{"compound": "monoclinic Cu1 Hg2 In1 Te4", "space_group": "Cm", "method": "DFT-HSE06", "volume of the conventional unit cell (16 atoms) [Å³]": 525.8}
{"compound": "ThTe2", "space_group": "Immm", "method": "r2SCAN+rVV10", "cell volume [Å³]": 385.8, "number of formula units Z": 4}
{"compound": "rhombohedral Cs3 P1 S3", "space_group": "R3m", "method": "BLYP", "remark": "doubtful: it relaxed to a cell whose proportions differ from the given one's by over 8%", "unit cell volume (hexagonal axes) [Å³]": 845.8, "number of atoms in the cell": 21}
{"compound": "hexagonal Cl1 In1 Li1 P1", "space_group": "P-6m2", "method": "SevenNet-0 (machine-learned potential)", "unit cell volume (4 atoms) [Å³]": 110.7}
{"compound": "orthorhombic Se1 Sn2 Te1", "space_group": "Pmc21", "method": "vdW-DF-C09", "conventional cell volume [Å³]": 233.0, "number of formula units Z": 2, "volume per atom [Å³]": 29.12}
{"compound": "tetragonal Ag2 Ba1 Nb1 Sb4", "space_group": "P4mm", "method": "DFT-PBEsol", "unit-cell volume [Å³]": 204.8, "number of atoms in the cell": 8}
{"compound": "Sc4PdPt2Zn", "space_group": "R-3m", "method": "DFT-r2SCAN", "unit cell volume (hexagonal axes) [Å³]": 428.4, "number of formula units Z": 3, "volume per atom [Å³]": 17.85}
{"compound": "Cd2AsBr", "space_group": "P-6m2", "method": "DFT-PBEsol", "volume of the conventional unit cell (4 atoms) [Å³]": 98.36}